DFT results

SrLaVO₄ in Fmm2 / PBEsol (remark: doubtful: it relaxed to a cell whose proportions differ from the given one's by over 8%) / volume of the unit cell (28 atoms) 365.8 Å³
Ba₂NiTeO₆ in C2/m / r²SCAN+U / unit cell volume 560.0 Å³ / number of formula units Z 4
Cu₂SiS₃ in Cmc2₁ / r²SCAN+D4 / volume of the unit cell 413.4 Å³ / number of formula units Z 4
SbO2F in P4/mmm / PBEsol / conventional cell volume (Z = 1) 59.12 Å³ / volume per atom 14.78 Å³
titanium orthosilicate (TiSiO₄) in P6₃mc / rigid-ion Morse (force field) / conventional cell volume (Z = 2) 240.1 Å³
Cd₃HgSe₂STe in Cm / LDA / volume of the unit cell 440.2 Å³ / number of formula units Z 2
LiGeBO4 in I-4 / r2SCAN / volume of the unit cell 139.7 Å³ / number of formula units Z 2 / volume per atom 9.980 Å³
SnGe₄Te₅ in Cm / r2SCAN / unit cell volume (20 atoms) 582.0 Å³
TlHgCl₃ in Pnma / B3LYP (remark: it relaxed far from the starting structure) / cell volume 710.8 Å³ / number of atoms in the cell 20
Ca2LaTaO6 in P21/c / MACE-MPA-0+D3(BJ) (machine-learned potential) / cell volume 280.3 Å³ / number of atoms in the cell 20 / volume per atom 14.01 Å³
beryllium silicon nitride (BeSiN₂) in P-6m2 / PET-MAD-S 1.6 (machine-learned potential) / cell volume V (Z = 1) 38.30 Å³
IrCuAl₄ in Cmmm / PBE / unit cell volume 202.8 Å³ / number of formula units Z 2
Ca₂Th₃P₄ in R-3m / r2SCAN / unit-cell volume (hexagonal axes) 753.0 Å³ / number of atoms in the cell 27 / volume per atom 27.89 Å³
Hg3Zn3Se3STe2 in Cm / PET-OMat-S (machine-learned potential) / conventional cell volume (24 atoms) 682.5 Å³
FeCoNi₆ in Cmcm / r2SCAN / cell volume V 343.4 Å³ / number of atoms in the cell 32
LaOsIrSi₂ in I-4m2 / PBE / cell volume V (Z = 2) 179.2 Å³